Task: estimate the SevenNet-0 (machine-learned potential) result for WC-type MoP.
Answer: ΔHf -0.64 eV per atom